Calculated properties

Eu2Pb (space group No. 62) by r²SCAN → largest sphere-integrated spin magnetic moment 7.06 μB, E(best non-AM order) − E(best AM order) -16 meV per magnetic atom
Na2Ru2O7 (space group C2/m) by r²SCAN → largest sphere-integrated spin magnetic moment 0.65 μB
Cl6K2NaV (space group No. 225) by r2SCAN+U+rVV10 → largest sphere-integrated spin magnetic moment 1.74 μB
Co3GaZr2 (space group No. 194) by r²SCAN → largest sphere-integrated spin magnetic moment 1.57 μB
Co5La12S (space group No. 12) by r2SCAN+rVV10 → largest sphere-integrated spin magnetic moment 0.32 μB
Al2CoCuIr2Zr2 (space group No. 115) by r²SCAN → largest sphere-integrated spin magnetic moment 1.58 μB
Rb3Mn2GeCl9 (space group P-3m1) by r2SCAN+U+rVV10 → largest sphere-integrated spin magnetic moment 4.44 μB
PaSe4Tl4 (space group No. 12) by r2SCAN+rVV10 → largest sphere-integrated spin magnetic moment 0.97 μB